Calculated properties

- monoclinic Bi4Th3O11I2 (space group Cm, monoclinic): r2SCAN+rVV10 V/N 18 Å3/atom
- Na2Cr2O7 (space group C2): GGA-PBE ΔE_f -1.9 eV per atom; vs experimental value: Na2Cr2O7 (P-1): formation enthalpy -1978.6 kJ/mol (298 K)
- KCuMn3Se4 (space group Cmme): GGA-PBE theoretical density 4.16 g/cm³, decomposition energy ΔE_d (compound minus competing phases) -30 meV atom⁻¹, E_coh 3.58 eV per atom
- inverse perovskite Eu3PbO: r2SCAN+rVV10 largest atomic magnetic moment 6.68 μB, saturation magnetic polarisation J_s 1.96 T, modulus of the electron spin polarization P(E_F) 96 %, ferromagnetic stabilization energy relative to the lowest competing magnetic order 25 meV per magnetic atom
- rhombohedral CaCu2ZrSn2 (space group R3m, rhombohedral): GGA-PBE cell parameter a 4.479 Å, c-axis length 22.59 Å, theoretical density 6.294 g/cm³, average nearest-neighbour interatomic distance 2.700 Å, shortest interatomic distance d_min 2.652 Å
- monoclinic Fe(OH)Cl (space group Pc, monoclinic): r2SCAN+rVV10 theoretical density 3.55 g/cm³, decomposition energy ΔE_d (compound minus competing phases) 48 meV atom⁻¹, E_coh 4.02 eV per atom
- tetragonal AgAuSn (space group I4/mmm, tetragonal): GGA-PBEsol (remark: without LO-TO splitting) highest-frequency Γ mode without LO–TO splitting 149 1/cm
- hexagonal Dy3NiPd2Sn3 (space group P-62m, hexagonal): GGA-PBE (remark: 4f moments left out) net spin moment 0.0 μB per atom
- trigonal InAl2N3 (space group P3m1, trigonal): GGA-PBEsol Hill-averaged shear modulus G_H 85.22 GPa, Hill Young's modulus E_H 219.6 GPa, elastic stiffness constant C11 306.9 GPa, elastic stiffness constant C12 107.2 GPa, elastic stiffness constant C13 88.24 GPa
- cubic HgUO3 (space group Pm-3m, cubic): r2SCAN+D4 theoretical density 10.46 g/cm³, decomposition energy ΔE_d (compound minus competing phases) 169 meV atom⁻¹, density of states at the Fermi energy 0.68 per eV per atom
- orthorhombic CdCoTe2 (space group Pmc2_1, orthorhombic), transition: Néel: r2SCAN+rVV10 fit to orders θ_CW (fit to energies of magnetic configurations) -639 K, spin-wave bandwidth from exchange constants fitted to magnetic orderings 84 meV, spin-wave speed c from a spin model fitted to the energies of magnetic orderings 38.2 km s⁻¹
- stannite-type Cu2FeSnSe4: GGA-PBE theoretical density 5.45 g/cm³, decomposition energy ΔE_d (compound minus competing phases) 49 meV atom⁻¹, E_coh 3.45 eV per atom, density of states at the Fermi energy 0.21 per eV per atom; vs experimental value: density 5.6 g/cm³ (tetragonal)
- rhombohedral CuAlP2Se6 (space group R3, rhombohedral): r2SCAN+rVV10 exfoliation energy 17.8 meV Å⁻²
- NiF4 (space group C2/m): r²SCAN net spin moment 0.2 μB per atom
- ScNi2Ga (space group Fm-3m): PET-OMAD-S (machine-learned potential) Hill-averaged shear modulus G_H 43.79 GPa, Hill Young's modulus E_H 118.8 GPa, elastic stiffness constant C11 170.8 GPa, elastic stiffness constant C12 122.1 GPa, elastic stiffness constant C44 64.84 GPa, VRH Poisson's ratio 0.357
- Y2ScMg4Ir3 (space group P4/mbm): r²SCAN theoretical density 7.19 g/cm³, E_coh 4.47 eV per atom, density of states at the Fermi energy 0.771 per eV per atom
- tetragonal TiWRuIr (space group P4mm, tetragonal): MACE-MPA-0 (machine-learned potential) (remark: without LO-TO splitting) highest-frequency Γ mode without LO–TO splitting 236 1/cm
- Sb in Ir at 700 °C and +0.5 GPa: GGA-PBEsol (remark: positive pressure is hydrostatic tension) solute–vacancy binding energy 0.683 eV, relaxation volume of the impurity atom 5.04 Å3, attempt frequency 2.22 THz
- zinc-blende AlP, +1.2% (001) biaxial strain: GGA-PBEsol longitudinal acoustic velocity (polycrystalline average) 7.863 km s⁻¹, v_t (polycrystal) 4.437 km s⁻¹, Debye temperature derived from elastic moduli 535.5 K; vs experimental value: unstrained AlP (F-43m): Debye temperature 687 K (300 K)
- trigonal ordered GaTe0.5Se0.5 (space group P3m1, trigonal), nanosheet, 4-layer-thick film: PBE+D3(BJ) energy of cleavage 0.3 J/m^2
- hexagonal Zr4Re5Tc3 (space group P-6m2, hexagonal): r²SCAN theoretical density 12.76 g/cm³, decomposition energy ΔE_d (compound minus competing phases) 4 meV atom⁻¹, E_coh 6.99 eV per atom, density of states at the Fermi energy 0.81 per eV per atom
- cubic WNb (space group Pm-3m, cubic): r²SCAN calculated E_gap 0.0 eV
- monoclinic ordered Hf0.25Ti0.75O2 (space group Cm, monoclinic), nitrogen incorporated on the oxygen sublattice (N(O)) (site 1 of 8), 1 of 24 replaced: LDA (remark: doubtful: it includes the strain energy of another functional's geometry) substitution energy 5.7 eV
- cubic Be13Al (space group Fm-3c, cubic): r2SCAN+rVV10 theoretical density 1.91 g/cm³, decomposition energy ΔE_d (compound minus competing phases) 113 meV atom⁻¹, E_coh 3.76 eV per atom, density of states at the Fermi energy 0.19 per eV per atom
- rock-salt NaBr (space group Fm-3m), -0.5% biaxial strain in the (110) plane: WC electron effective mass 0.31 mₑ
- monoclinic Ba4ZnRuO8 (space group C2/m, monoclinic): r²SCAN net spin moment 0.0 μB per atom
- SnWO4 (space group I41md): GGA-PBEsol highest zone-center phonon frequency of the computed cell 709.1 1/cm
- hexagonal GdNiGeH2 (space group P6_3/mmc, hexagonal): r²SCAN (remark: the magnetic order is undecided) net spin moment 0.0 μB per atom
- rhombohedral Zr3Cu8P7 (space group R-3m, rhombohedral): r²SCAN V/N 15 Å3/atom
- triclinic Ge2HS4Cl (space group P1, triclinic): r2SCAN+D4 exfoliation energy 12.5 meV Å⁻²
- tetragonal BaCd(N3)4 (space group I-42m, tetragonal): DD-RSH-CAM with spin-orbit coupling offset of the lowest direct gap above the band gap calculated with DD-RSH-CAM 0.00 eV
- orthorhombic KAlHF3 (space group Pmmm, orthorhombic): r2SCAN+rVV10 calculated E_gap 7.0 eV